DFT results

Compound, Space group, Functional, Average phonon frequency of the Cu atoms [cm-1], Average phonon frequency of the Al atoms [cm-1], Average phonon frequency of the B atoms [cm-1], Average phonon frequency of the S atoms [cm-1]
tetragonal Cu₂AlBS₄, I4̄, DFT-r2SCAN, 123, 331, 560, 307